Simulation summary

We ran r2SCAN+rVV10 on Sr2PoBr2 [P-3m1] and found that its atomic volume is 35.8 Å^3/atom.